Within r2SCAN, BaPoO₃ (R-3c) is found to have a total magnetic moment per formula unit of 0.00 μB.

Within r²SCAN+rVV10, Cu₂SnO₅ (C2/c) is found to have a magnetic moment of 0.00 μB/formula unit.

NaBaCrO₃ (Cmce) was studied in PBE+U, where its magnetic moment equals 0.00 μB per formula unit.

Within PBEsol, rutile VO₂ (P4₂/mnm) is found to have a magnetic moment per formula unit of 0.99 μB.

Hf₂Pd (I4/mmm) was studied in r²SCAN+rVV10, where its total spin moment per formula unit equals 0.00 μB.

Zr₂Fe₃Co (R-3m) was studied in PBE, where its total magnetic moment per formula unit equals 0.00 Bohr magnetons.

Within r2SCAN, tetragonal PbSnF₄ is found to have a total magnetic moment of 0.00 μB/formula unit.

ThTaN₃ (R3c) was studied in r2SCAN, where its magnetic moment per formula unit equals 0.00 μB.

Hf2PSe2 (R-3m) was studied in r²SCAN+rVV10, where its total magnetic moment per formula unit equals 0.00 Bohr magnetons.

Mo₂SiS₆ (P-3m1) was studied in r²SCAN+rVV10, where its magnetic moment equals 0.00 μB/formula unit.

Within r2SCAN, cubic EuTiO₃ (remark: the magnetic order is undecided) is found to have a magnetic moment per formula unit of 0.00 μB.

ScNb₂O₆ (P2₁/c) was studied in r2SCAN (remark: the magnetic order is undecided), where its magnetic moment equals 0.93 μB per formula unit.

CoNi4Ag3 (Cmmm) was studied in PBEsol (remark: another spin order may be lower), where its net magnetic moment equals 3.79 μB/formula unit.

Nb₂MoRu (Fm-3m) was studied in r2SCAN, where its net moment per formula unit equals 0.00 μB.

LuAG (Lu₃Al₅O₁₂) was studied in r2SCAN, where its net magnetic moment equals 0.00 μB per formula unit.

Na₈Al₆Si₆O₂₅ (R3) was studied in HSE06, where its total magnetic moment per formula unit equals 0.00 μB.

zinc-blende CuBr was studied in r²SCAN+D4, where its magnetic moment per formula unit equals 0.00 μB.

Within r2SCAN, Zn₂Si₂As₃P (C2) is found to have a net moment of 0.00 μB/formula unit.

GaSi₂Se (P3m1) was studied in r²SCAN+rVV10, where its total spin moment per formula unit equals 0.00 μB.

Ag₂GaAlS₄ (I-4) was studied in r2SCAN, where its net moment equals 0.00 μB/formula unit.

Within PBEsol, BaSrRuTiO6 (I-4m2) (remark: another spin order may be lower) is found to have a net magnetic moment of 1.99 μB/formula unit.

HfAuSi (Pnma) was studied in PBEsol, where its total spin moment equals 0.00 μB per formula unit.

Within r2SCAN, Li3IrAl2 (P-3m1) is found to have a net moment per formula unit of 0.00 μB.

Fe₂N (P-1) was studied in r2SCAN, where its magnetic moment equals 3.14 μB/formula unit.

La₂MnFeO₆ (P-1) was studied in r²SCAN+U, where its total spin moment equals 7.0 μB per formula unit.

Within HSEsol, Ba₂HfCrO₆ (P4/mmm) (remark: another spin order may be lower) is found to have a total spin moment per formula unit of 2.0 μB.

YMn₂SbO₆ (R3) was studied in r2SCAN, where its total magnetic moment per formula unit equals 0.00 μB.

Within PBEsol, FeCo₄ (I4/m) is found to have a magnetic moment of 8.91 μB/formula unit.

Within r²SCAN+rVV10, K₂₈H₂₆O (R3m) is found to have a magnetic moment per formula unit of 0.00 μB.

rock-salt LiF was studied in r²SCAN+rVV10, where its magnetic moment equals 0.00 μB per formula unit.

Tl₄Ru₄O₁₃ (R-3m) was studied in r2SCAN, where its total magnetic moment equals 0.00 μB per formula unit.

Within r2SCAN, Na₄BaO₃ (P3m1) is found to have a total spin moment of 0.00 μB per formula unit.